Simulation summary

P3121 GeO2(10-10) on R-3c Al6Ge5(10-11) was studied in r2SCAN+rVV10, where its minimum atom–atom distance between film and substrate equals 1.78 angstrom.